First-principles data

TiGeSi [Fdd2, orthorhombic]
functional: revPBE
mean density of states in a window of roughly ±0.2 eV centred on EF: 0.369 states/eV per atom

TaNbC2 [P-3m1]
functional: PBE
mean density of states in a window of roughly ±0.2 eV centred on EF: 0.450 states/eV per atom
mean carrier speed at the Fermi energy: 4.209 10⁵ m/s